DFT results

Calculations on a H interstitial adjacent to W at the In position in indium gallium zinc oxide (InGaZnO<sub>4</sub>) (space group P2/m, no. 10) (compositionally ordered alloy) with HSE06 (remark: shallow levels aren't counted) yield a lowest stable charge of 2 e.

Calculations on Na<sub>2</sub>Ni(SeO<sub>4</sub>)<sub>2</sub>·2H<sub>2</sub>O (space group P-1, no. 2) with r²SCAN+U yield a field gradient Vzz (Na) of -0.91 ×10²¹ V/m², a field gradient's asymmetry (Na) of 0.66, a quadrupole coupling size (Na) of 2.28 MHz, a highest NQR line (Na) of 1.22 MHz, a field gradient Vzz (Ni) of -4.46 ×10²¹ V/m² and a field gradient's asymmetry (Ni) of 0.25.

Calculations on ordered Rb<sub>1.5</sub>Na<sub>0.5</sub>TlCl<sub>3</sub> (space group C2/m, no. 12) with r²SCAN+rVV10 yield a formation energy of -1.87 eV per atom.

Calculations on Pd<sub>7</sub>Se<sub>4</sub> (space group P2<sub>1</sub>2<sub>1</sub>2, no. 18) with r2SCAN yield a mean on site force constant (Pd) of 116 N/m and a mean on site force constant (Se) of 149 N/m.

When unstrained PbO (litharge (α, tetragonal), P4/nmm) is measured, the band gap is 1.9 eV. With DD-PBE0, we obtain for tetragonal lead monoxide (+1.5% strain applied along the [001] axis) a calculated band gap of 2.04 eV.

Calculations on the Sc<sub>7</sub>BCl<sub>12</sub>(21-31) surface (space group R3, no. 146) (outermost layer Cl, subsurface Cl and Cl and, on the other side, outermost layer Cl, subsurface ScCl) with r2SCAN yield a mean surface energy of 0.43 J/m² and a mean tensile surface stress averaged over directions of 0.4 N/m.

With HSE06, we obtain for CaLaGa3O7 (space group Cmm2) an electronic permittivity of 3.28, a refractive index of 1.81, a birefringence of 0.044, a reflectance below the gap of 0.083 and an electronic polarisability of 17.2 Å³ per formula unit.

With r2SCAN, we obtain for Ca<sub>2</sub>CuGa<sub>7</sub> (space group P-4m2, no. 115) a calculated band gap of 0.00 eV.

With r²SCAN+rVV10, we obtain for CsAl(NH<sub>2</sub>)<sub>4</sub> (space group P4/n, no. 85) an electrons per atom (filled shells, Cs 5p) of 5.9, a band centre from the valence band top (filled shells, Cs 5p) of -7.59 eV, an electrons per atom (filled shells, Al 3p) of 1.0, a band centre from the valence band top (filled shells, Al 3p) of -3.47 eV, an electrons per atom (filled shells, N 2p) of 4.5 and a band centre from the valence band top (filled shells, N 2p) of -3.25 eV.

Calculations on Sr<sub>2</sub>W<sub>3</sub>O<sub>10</sub> (space group C2/m, no. 12) with r²SCAN+U yield a mean electron effective mass of 1.60 electron masses.

Calculations on RbPbI3 (space group I4/mcm) with HSE06 (remark: without LO-TO splitting) yield a highest zone-center phonon frequency of 113 cm⁻¹.

Calculations on BaSr<sub>3</sub>Cu (space group Pm-3m, no. 221) with r2SCAN yield an elastic constant (C11) of 29.0 GPa, an elastic constant (C12) of 9.3 GPa and an elastic constant (C44) of 9.3 GPa.

With r2SCAN, we obtain for Hf4C2S (space group R-3m) a states at Fermi level with spin-orbit coupling of 0.27 per eV per atom and a cohesive energy with spin-orbit coupling of 7.18 eV/atom.

With r2SCAN, we obtain for Sc<sub>2</sub>CSe (space group R-3m, no. 166) a volume of 16.3 Å³ per atom.

Calculations on Ta<sub>10</sub>NbV (space group C2/m, no. 12) with r2SCAN yield a mean distance from the Nb site to its 8 nearest neighbours of 2.819 Å.

With r2SCAN, we obtain for BaAg<sub>5</sub>Al<sub>2</sub> (space group Immm, no. 71) a states at the Fermi level of 0.41 per eV per atom.

With r2SCAN, we obtain for GaRu on amorphous HfO2 (remark: a learned potential made the glass) a work function of the parted electrode of 4.321 eV and a unrelaxed work of separation of 1.189 J/m².

Calculations on Ca<sub>2</sub>YInO (space group P4/mmm, no. 123) with r2SCAN yield an interband ε2 (3 eV) of 8.0 and an interband ε2 (5 eV) of 5.6.

With r2SCAN, we obtain for ordered Hf<sub>0.25</sub>Ti<sub>0.75</sub>Zn<sub>2</sub> (space group P3m1, no. 156) a calculated band gap with spin-orbit coupling of 0.00 eV.

With HSE06, we obtain for ordered Sr<sub>0.8</sub>Ca<sub>0.2</sub>H<sub>2</sub> (space group R-3m, no. 166) a calculated least direct gap of 3.81 eV and a calculated band gap with spin-orbit coupling of 1.59 eV.

Calculations on Y<sub>3</sub>Co<sub>2</sub>B<sub>2</sub>N<sub>3</sub> (space group I4/mmm, no. 139) with r2SCAN yield a site moments (Co) of 0.12 μB.

Calculations on YAlGeO<sub>5</sub> (space group Pbam, no. 55) (for T = 600 K) with r2SCAN yield a lattice thermal conductivity (a) of 4.6 W/(m K), a lattice thermal conductivity (b) of 5.6 W/(m K) and a lattice thermal conductivity (c) of 6.3 W/(m K).

With r2SCAN, we obtain for Fe<sub>2</sub>GeP (space group P2<sub>1</sub>/c, no. 14) a shear modulus of 98.5 GPa, a Young's modulus of 241 GPa, a Poisson ratio of 0.22, a density of 7.17 g/cm³, a hydrostatic bulk modulus of 144 GPa and a universal anisotropy index of 0.21.

With HSE06, we obtain for ordered Mg<sub>0.5</sub>Cd<sub>0.5</sub>Te (space group P-4m2, no. 115) a volume of 34.5 Å³ per atom.